We ran r²SCAN on VRhPt<sub>2</sub> intermetallic (No. 123) and found that its shear modulus is 133 GPa, its Young's modulus is 340 GPa, its Poisson ratio is 0.28, its density is 15.8 g/cm³, its hydrostatic bulk modulus is 255 GPa and its universal anisotropy index is 0.32.

We ran r2SCAN + SOC on holes in the valence band of Ba<sub>2</sub>TiS<sub>4</sub> (barium titanium sulfide) (No. 11) and found that its Seebeck coefficient at 900 K (doping 1e+18 per cm³) is 750 μV/K, its Seebeck coefficient at 900 K (doping 1e+19 per cm³) is 552 μV/K, its Seebeck coefficient at 900 K (doping 1e+20 per cm³) is 354 μV/K and its Seebeck coefficient at 900 K (doping 1e+21 per cm³) is 158 μV/K.

When KIn(TeO<sub>3</sub>)<sub>2</sub> (No. 62) (at 300 K) is calculated with r²SCAN, the lattice thermal conductivity (a) is 1.2 W/(m K), the lattice thermal conductivity (b) is 2.2 W/(m K) and the lattice thermal conductivity (c) is 0.97 W/(m K).

We ran r²SCAN on an Y<sub>Hf</sub>-Ta<sub>Hf</sub> pair in ordered Hf<sub>0.5</sub>Zr<sub>0.5</sub>O<sub>2</sub> (No. 7) (an ordered alloy) (remark: some electrons of Ta_Hf–Y_Hf(-5) may be the host's own; Ta_Hf–Y_Hf(-5) may not be converged; some electrons of Ta_Hf(-4) may be the host's own) and found that its binding energy (positive if they attract) (Ta_Hf(-4) + Y_Hf(-1) → Ta_Hf–Y_Hf(-5)) is -0.32 eV.

When the (10-10) face of CaMgIn intermetallic (No. 189) (13.8 Å film) is calculated with GGA-PBEsol, the surface energy is 0.9 J/m².

We ran r2SCAN+rVV10 on C13H16O3 (P21) and found that its electron density of states mass is 4.9 m_e, its effective density of conduction states at 300 K is 2.7e+20 per cm³, its distance to the next conduction band is 0.12 eV, its hole mass is 15 m_e, its hole density of states mass is 9.1 m_e and its effective density of valence states at 300 K is 6.9e+20 per cm³.

We ran r²SCAN on CeCo2Si2(101) surface (I4/mmm) (Si termination above Co) and found that its moment within spheres of topmost atoms (Co) is 0.20 μB and its moment within spheres of topmost atoms (Ce) is 0.82 μB.

When KHg<sub>2</sub>InS<sub>4</sub> (potassium mercury indium sulfide) (No. 23) is calculated with r2SCAN+rVV10, the hole mass (along b) is 1.1 m_e, the hole mass (along c) is 2.5 m_e and the hole mass (along a) is 3.9 m_e.

We ran HSE06 on ordered Hf<sub>0.8</sub>Ti<sub>0.2</sub>Se<sub>1.6</sub>Te<sub>0.4</sub> (No. 156) and found that its density of states within about 0.4 eV of the Fermi level is 0.160 states/eV per atom.

When Bi<sub>2</sub>Mn<sub>2</sub>O<sub>7</sub> (bismuth manganese oxide) (No. 122) is calculated with r2SCAN+U, the net magnetic moment is 0.0 μB per atom.

When WMo<sub>2</sub>Te<sub>4</sub>Se<sub>2</sub> (No. 187) is calculated with r2SCAN+rVV10 shifted to the HSE06 gap, the computed onset above band gap is 0.59 eV, the onset of direct absorption at 10 per μm is 1.73 eV, the direct absorption at 589 nm is 32 per μm and the efficiency of an ideal solar cell 0.5 μm thick by direct absorption is 16.9 %.

We ran r2SCAN + SOC on La2MnSi (Amm2) and found that its magnetic hardness parameter is 1.11, its bound on the energy product is 20 kJ/m³ and its spin magnetisation is 0.32 T.

We ran r²SCAN on Ba<sub>3</sub>Tm<sub>4</sub>O<sub>9</sub> (barium thulium oxide) (No. 155) and found that its bulk over shear modulus is 2.03, its longitudinal sound speed is 5.00 km/s, its transverse sound speed is 2.72 km/s, its mean sound speed is 3.04 km/s, its Debye temperature is 357 K and its minimum lattice thermal conductivity is 0.90 W/(m K).

We ran r²SCAN on Gd3Tl5 (Cmcm) and found that its formation energy is -0.4 eV per atom.

We ran r2SCAN+U on wolframite-type GaTaO<sub>4</sub> and found that its bulk modulus is 224 GPa.

When V<sub>Se</sub> in ordered MoSe<sub>1.5</sub>S<sub>0.5</sub> (No. 156) (site 1a at 0 0 0.62) is calculated with r2SCAN+rVV10 with HSE06 band edges (remark: further charges may be stable), the unpaired electrons (charge 0) is 0.00 and the unpaired electrons (charge -1) is 1.